r²SCAN+rVV10 run on Tl2Ag2UTe4 in C2/m, monoclinic finished: average Bader volume of Tl = 31.1 Å3, average Bader volume of Ag = 20.9 Å3, average Bader volume of U = 22.6 Å3, average Bader volume of Te = 37.5 Å3
r2SCAN meta-GGA run on InAlN2 in Pmm2, orthorhombic finished: volume per atom = 12.8 Å^3/atom
DFT (PBEsol) run on LaInS2 in R3m, rhombohedral finished: lowest optical phonon frequency at Γ (imaginary shown as negative) = 44.07 cm-1
r2SCAN meta-GGA run on YBiV2O8 in I-4m2, tetragonal finished: Kurtz–Perry effective second-harmonic generation coefficient dKP = 2.36 pm/V, largest second-harmonic generation d coefficient for all-parallel polarisations = 3.22 pm/V, Miller's delta = 0.048 pm/V
HSE06 + SOC run on W3MoTe6Se2 in P3m1, trigonal, holes finished: absolute Seebeck coefficient S(T = 600 K) at doping level N = 1e+19 cm⁻³ = 260 μV K⁻¹, absolute Seebeck coefficient S(T = 600 K) at doping level N = 1e+20 cm⁻³ = 123 μV K⁻¹, absolute Seebeck coefficient S(T = 600 K) at doping level N = 1e+21 cm⁻³ = 48 μV K⁻¹
r²SCAN+rVV10 run on C13H14Br2Ti in C2/c finished: shear modulus μ = 5.0 GPa, elastic modulus = 13.0 GPa, Poisson's coefficient ν = 0.31, density ρ = 2.00 g/cm^3, bulk modulus B = 11.4 GPa, universal elastic anisotropy (AU) = 1.9
r2SCAN meta-GGA run on La4CuO7 in C2/m, monoclinic finished: B/G = 2.32, longitudinal elastic wave velocity (vl) = 5.49 km s⁻¹, transverse sound velocity = 2.87 km s⁻¹, Debye-averaged speed of sound = 3.22 km s⁻¹, characteristic Debye temperature Θ = 387 K, amorphous limit of the lattice thermal conductivity = 1.0 W/m-K
r²SCAN+U and HSE06 run on InGaVF6 in P312, trigonal (remark: signs depend on the cell's orientation) finished: e14 = -0.03 C/m2, e22 = -0.05 C/m2
r²SCAN+rVV10 run on Ra3MnThS6 in R-3c, rhombohedral finished: theoretical band-gap energy = 1.89 eV
evGW0@r²SCAN run on TiSnS4 in P222_1, orthorhombic finished: theoretical width of the largest electronic gap close to EF = 3.067 eV, theoretical E_LUMO − E_HOMO = 3.067 eV
r²SCAN+rVV10 with HSE06 band edges run on CdZnSe2 in R3m, rhombohedral, F substituting for Se, 3a site at x = 0, y = 0, z = 0.62, growth conditions giving the lowest defect formation energy finished: defect formation energy at the valence band maximum (q = +1) = -0.39 eV, defect formation energy at the valence band maximum (q = 0) = 1.25 eV, defect formation energy at the valence band maximum (q = -1) = 2.39 eV
PET-OMAD-S (machine-learned potential) run on Mg2ScIn in P4/mmm, tetragonal finished: lowest optical phonon frequency at Γ (imaginary shown as negative) = 134.5 cm-1
HSE06+BSE run on YGe2TaO8 in I-4, tetragonal finished: ground-state direct-exciton binding energy = 0.786 eV, first bright exciton energy EX = 4.416 eV, RI at 589 nm (incl. excitons) = 2.198
r2SCAN meta-GGA run on CaPd7Sb2 in I4/mmm finished: principal EFG component Vzz at the Ca site = -0.31 ×10²¹ V/m², electric field gradient asymmetry η at the calcium nucleus = 0.00, magnitude of CQ(Ca) = 0.301 MHz, highest-frequency Ca NQR line = 0.065 MHz, principal EFG component Vzz at the Sb site = -5.60 ×10²¹ V/m², electric field gradient asymmetry η at the antimony nucleus = 0.00
r2SCAN meta-GGA run on Gd7YO12 in I2_12_12_1, orthorhombic finished: Nv at 300 K = 2.6e+20 per cm³, ΔE to next VB (same spin) = 0.00 eV, absolute energy difference between the majority- and minority-spin VBMs = 0.11 eV
r2SCAN meta-GGA run on Sc3Ir4Zn in P4/mmm, tetragonal finished: bulk modulus = 190 GPa
r2SCAN meta-GGA run on Ni5Pt6Ge in Immm, orthorhombic finished: saturation magnetic polarisation Js = 0.42 T, DOS spin polarization at EF = -64 %
r²SCAN+U run on cubic perovskite LaTiO3 finished: principal EFG component Vzz at the La site = 0.00 ×10²¹ V/m², principal EFG component Vzz at the Ti site = 0.00 ×10²¹ V/m², principal EFG component Vzz at the O site = -1.69 ×10²¹ V/m², electric field gradient asymmetry η at the oxygen nucleus = 0.00, magnitude of CQ(O) = 1.05 MHz, highest-frequency O NQR line = 0.315 MHz
r2SCAN meta-GGA run on BaPdPtAl2 in P4/nmm finished: 11 component of the elastic stiffness tensor in Voigt notation = 115 GPa, 12 component of the elastic stiffness tensor in Voigt notation = 68.8 GPa, 13 component of the elastic stiffness tensor in Voigt notation = 71.5 GPa, 33 component of the elastic stiffness tensor in Voigt notation = 101 GPa, 44 component of the elastic stiffness tensor in Voigt notation = 30.3 GPa, 66 component of the elastic stiffness tensor in Voigt notation = 6.2 GPa
r²SCAN+rVV10 run on HgMnGa4Se8 in C2 finished: magnetic moment per atom = 0.00 μB/atom
r²SCAN+U run on CuCr2PuO8 in Cmmm, orthorhombic finished: magnitude of CQ(Cr) = 15.8 MHz, highest-frequency Cr NQR line = 8.71 MHz
r2SCAN meta-GGA run on SrCaIr4 in F-43m (remark: metallic, and in good metals electrons carry most of the heat) finished: B/G = 2.67, longitudinal elastic wave velocity (vl) = 4.33 km s⁻¹, transverse sound velocity = 2.16 km s⁻¹, Debye-averaged speed of sound = 2.43 km s⁻¹, characteristic Debye temperature Θ = 274 K, amorphous limit of the lattice thermal conductivity = 0.69 W/m-K
r²SCAN + SOC run on SrFeF5 in P2_1/c, monoclinic finished: magnetocrystalline anisotropy energy per unit volume = 0.051 MJ/m³, E_MAE = 0.030 meV per magnetic atom
r2SCAN meta-GGA run on Ti3Mo3Ge2Si in P-62m, hexagonal finished: bulk modulus = 185 GPa